Simulation summary

We ran r2SCAN+rVV10 on Rb3K2InCl6 in C2/m, No. 12 and found that its distance to the next valence band is 1.71 eV.